DFT results

compound	space group	theory	calculated band gap [eV]
ZrCl3	C2/m	r²SCAN+rVV10	0.55
Na₂AlBO₄	No. 82	HSE06	6.52